Calculations on Ca6AgIn2 in P42/mnm with r²SCAN yield an E_form of -0.4 eV atom⁻¹.
With r2SCAN with HSE06 band edges, we obtain for vanadium at the tin position in stannite-type copper magnesium tin sulfide an E(+/0) - E_VBM of 0.49 eV, a donor ionization energy (+/0) of 0.98 eV, an acceptor ionization energy (0/-) of 1.14 eV and an E_CBM - E(0/-) of 0.34 eV.